First-principles data

crystal & symmetry & theory & result \\
\hline
K2Pd2UTe4 & C2/m & r2SCAN+rVV10 & magnitude of ms(U) with SOC 1.82 μ_B; net spin magnetisation including spin-orbit coupling 0.02 μB per formula unit \\
Fr2NpO2Br4 & P21/c & r2SCAN+rVV10 & magnitude of ms(Np) with SOC 0.76 μ_B \\
Na3PtO4 & P2/c & r2SCAN meta-GGA & magnitude of ms(Pt) with SOC 0.22 μ_B; magnitude of ms(O) with SOC 0.10 μ_B \\
Cs2NiAtO6 & C2/m & r2SCAN+U & magnitude of ms(Ni) with SOC 0.96 μ_B \\